Compound, Symmetry, Theory, Remark, Magnetic moment [μB per formula unit]
CrTa2S6, P-31m, vdW-DF-cx, -, 2.01
SnZnF6, R-3, r²SCAN+rVV10, -, 0.00
ErEuCe3N5, Cm, r²SCAN, 4f moments left out, 8.43
TiZrS6, Pm, vdW-DF-cx, -, 0.00